Simulation summary

Q: What does GGA-PBE give for LaAl3B [I4mm]?
A: The total spin moment per formula unit is 0.00 μB.

Q: What does rev-vdW-DF2 give for trigonal As₂Se₆SnTl₂ [P3̄, no. 147]?
A: The total spin moment per formula unit is 0.00 μB.

Task: estimate the GGA-PBE result for Fe4CoIr3 [P4/mmm].
Answer: total spin moment per formula unit 0.00 μB

Q: What does r²SCAN give for tetragonal LaSr₂ [P4/nmm, no. 129]?
A: The total spin moment per formula unit is 0.00 μB.

Q: What does GGA-PBEsol give for orthorhombic InO₄V [Cmcm, no. 63]?
A: The total spin moment per formula unit is 0.00 μB.

Task: estimate the HSE result for tetragonal Co₄GeSc₅ [P4/mmm, no. 123] (remark: another spin order may be lower).
Answer: total spin moment per formula unit 1.92 μB

Q: What does r2SCAN+U give for cubic Ba₂MnO₆Te [Fm3̄m, no. 225]?
A: The total spin moment per formula unit is 0.00 μB.

Q: What does HSE give for orthorhombic Hf₂N₂Po [Immm, no. 71]?
A: The total spin moment per formula unit is 0.00 μB.